Density: theory against experiment

### Y2Ni17 (P63/mmc)
| source | value | notes |
|---|---|---|
| DFT (r2SCAN) | 8.39 g/cm³ | calculated |
| lab | 8.126 g/cm³ | from lattice constants |

### BePo (F-43m)
| source | value | notes |
|---|---|---|
| HSE06+D3 | 7.67 g/cm³ | calculated |
| lab | 7.3 g/cm³ | sphalerite |

### CaMnSb2 (Pnma)
| source | value | notes |
|---|---|---|
| DFT (r2SCAN) | 5.36 g/cm³ | calculated |
| r²SCAN+rVV10 | 5.48 g/cm³ | calculated |
| lab | 5.43 g/cm³ | SrZnSb2 type, single crystal, X-ray density, X-ray diffraction |

### L12 ThIn3
| source | value | notes |
|---|---|---|
| DFT (r2SCAN) | 9.08 g/cm³ | calculated |
| lab | 9.25 g/cm³ | L12, 298 K, X-ray powder diffraction |